With r²SCAN, we obtain for LuCuSSe [C2/m] a volume of 21.1 Å3/atom. With r²SCAN, we obtain for cubic F$_{8}$RaSr$_{3}$ [#221] a volume of 17.5 Å3/atom. With r2SCAN+rVV10, we obtain for monoclinic La$_{2}$Te$_{5}$V [#6] a volume of 30.6 Å3/atom. With r2SCAN+rVV10, we obtain for rhombohedral PaS$_{8}$Tl$_{3}$Tm$_{3}$ [#166] a volume of 26.9 Å3/atom. Calculations on triclinic C$_{26}$H$_{38}$CuN$_{4}$O$_{8}$ [#1] with r2SCAN+rVV10 yield a volume of 8.9 Å3/atom. With r²SCAN, we obtain for NaPSe2 [R3m] a volume of 21.7 Å3/atom.